Computed values

LaMgNi3B (P6/mmm) / r2SCAN+rVV10 / volume of the unit cell (12 atoms) 171.4 Å³
hcp Cd (P63/mmc) / PBE+D3 / unit-cell volume (2 atoms) 43.49 Å³
ScAlSb2S6 (R3m) / HSE06+D3(BJ) / unit cell volume (hexagonal axes) 627.8 Å³ / number of atoms in the cell 30
BeZn3S4 (I-42m) / PET-OMat-S+D3(BJ) (machine-learned potential) / unit cell volume 286.6 Å³ / number of formula units Z 2
YAuO2 (R-3m) / r2SCAN meta-GGA / unit cell volume (hexagonal axes, 12 atoms) 198.0 Å³
In (P63/mmc) / PET-OMat-S (machine-learned potential) / unit-cell volume (4 atoms) 110.5 Å³ / volume per atom 27.63 Å³
YCu3Cr4O12 (Im-3) / r2SCAN+U / volume of the unit cell 382.8 Å³ / number of formula units Z 2
Zr3In (Pmmm) / optB86b-vdW / unit cell volume (Z = 1) 88.51 Å³